Crystal; Space group; Functional; Result
Pb2Tl2Hg; I4/mmm; r²SCAN; "average Hg Bader charge -0.22 e; average Tl Bader charge 0.13 e; average Pb Bader charge -0.02 e"
Sr2CaPd4Sb3; P-4m2; r²SCAN; "average Sr Bader charge 1.42 e; average Ca Bader charge 1.32 e; average Pd Bader charge -0.79 e; average Sb Bader charge -0.34 e"